With r2SCAN with HSE06 band edges, we obtain for crystalline WC on amorphous Al2O3 with 4.5 O/nm² between them (remark: a learned potential made the glass; doubtful) a p-type barrier height of 2.633 eV.

Calculations on monoclinic Ba2Ag5Ga4 (C2/m, monoclinic) with DFT-r2SCAN yield a lightness in the CIE L*a*b* color space of 81, a redness (a*) of -4, a yellowness (b*) of 2 and a C*_ab of 4.

Calculations on cubic Y2(CO3)3 (I2_13, cubic) with DFT-r2SCAN yield a mean linear CTE at 300 K of 4.6 ppm/°C, a mean α_L (300–1000 K) of 5.7 ppm/°C, a mean linear CTE at 300 K (full QHA) of 4.7 ppm/°C, an average Gruneisen parameter at 300 K of 0.51, a thermal pressure slope α_V·K_T at 300 K of 0.95 MPa/K and a relative volume increase due to zero-point motion of 0.75 % of volume.

With Stillinger-Weber (force field), we obtain for rhombohedral ordered HgS0.8Te0.2 (R3m, rhombohedral) a second-order elastic constant C44 of 19.07 GPa, an isotropic Poisson ratio (VRH) of 0.353, a longitudinal wave speed c_L in a polycrystal of 3.356 km/s, a shear sound speed (polycrystalline) of 1.599 km/s and a Debye characteristic temperature from elastic data of 179.5 K.

With DFT-HSE06, we obtain for orthorhombic ordered CrTa0.5Nb0.5C2 (Cmmm, orthorhombic) a computed E_gap of 0.00 eV.

With DFT-HSE06, we obtain for As on Si's site next to C on Si's site in α-quartz SiO2 (P3221) a binding energy of the complex for p-type limit, E_F = E_v (positive = bound) of -0.40 eV and a binding energy of the complex for neutral defects (positive = bound) of 0.65 eV.

With DFT-r2SCAN, we obtain for orthorhombic ordered Ta1.5Nb2.5Pt (Amm2, orthorhombic) (strained +1.2% in shear between [010] and [100]) a softest optical mode frequency at q = 0 (negative if unstable) of 51.23 cm-1.

Calculations on T′-Nd2CuO4 with HSE06+D3 yield a unit cell dimension a of 3.919 angstrom and a length of lattice vector c of 12.067 angstrom. Experiment gives it a = 3.944 Å (tetragonal).